formula; space group; case; functional; remark; result
HfZrO4; Pc; Ga on Hf's site next to Y on Zr's site, an ordered alloy; DFT (r2SCAN); -; transition level above valence band (0/-2) 0.53 eV
InGaSSe2; Cc; -; DFT (PBEsol); -; lowest optical phonon at the zone centre (negative if imaginary) 46.62 cm⁻¹
m-Co₄Al₁₃(11-2) surface; C2/m, no. 12; no spin; DFT (r2SCAN); -; work function 4.41 eV
RbGe₃P₃; Pmc2₁, no. 26; -; r²SCAN+rVV10 shifted to the HSE06 gap; -; "refractive index at 589 nm (along a) 3.33; refractive index at 589 nm (along b) 3.00; refractive index at 589 nm (along c) 3.29"
LaAu3Sb2; P-1; -; DFT (r2SCAN); -; "plasma frequency 2.03 eV; rms Fermi velocity 5.10 ×10⁵ m/s; resistivity times mean free path 67.4 ×10⁻¹⁶ Ω m²; lowest plasma frequency 1.50 eV; highest plasma frequency 2.41 eV; resistivity times mean free path along best axis 52.8 ×10⁻¹⁶ Ω m²"
Fm-3m LaP(100) on P21/m HfS3(001); -; -; r²SCAN+rVV10; -; "work of separation 0.53 J/m²; shortest distance across 3.10 Å; interface dipole -1.29 eV"
Ni₅Zn₂Ge; I4/mmm, no. 139; -; DFT (r2SCAN); -; "absorption of a small sphere in water (400 to 700 nm) 22 μm²/μm³; absorption of a small sphere in water (700 to 1350 nm) 4.0 μm²/μm³"
Ba₂CrHfO₆; I4/mmm, no. 139; -; r²SCAN+U; -; "energy above hull 56 meV/atom; density 7.56 g/cm³; formation energy with spin-orbit coupling -3.145 eV/atom"
SrCaS2; R-3m; -; SCAN+rVV10; -; volume 25.1 Å³ per atom
Cr2IrAu5; I4/mmm; -; WC; -; "density of states within about 0.2 eV of the Fermi level 0.668 states/eV per atom; spin polarisation near the Fermi level 71.45 %; largest spin moment on one atom 3.516 μB"
BaBe₂MnF₈; C2/m, no. 12; -; r²SCAN+U; -; formation energy -3.56 eV per atom
Sc₂N; P6₃mc, no. 186; -; DFT (PBEsol); without LO-TO splitting; highest zone-center phonon frequency 473 cm⁻¹
hexagonal MnNiGe; P63/mmc; -; r²SCAN + SOC; -; "orbital moments (spins along c, Ni) 0.006 μB; orbital moments (spins along a, Ni) 0.008 μB"
WO3; P4/nmm; -; r²SCAN + SOC; The undoped crystal's own electrons and holes change the coefficient by 10 μV/K or more up to 10¹⁸ per cm³ at 600 K and up to 10¹⁹ at 900 K, and the second set's often at heavier doping and lower temperature too. Those values, of which some even have their sign reversed, hang on the gap, and on giving electrons and holes the same relaxation time. r2SCAN usually makes a gap too narrow. HSE06 gives these bands a gap of 1.70 eV; "undoped Seebeck coefficient (600 K) -562 μV/K; undoped Seebeck coefficient (900 K) -384 μV/K"
Ti₂Ta₄CN₅; P3m1, no. 156; -; PET-OMat-S (machine-learned potential); -; volume 10.7 Å³ per atom
Pt₃SnO₈; P2/m, no. 10; -; hybrid DFT (HSE06); -; theoretical band gap 2.63 eV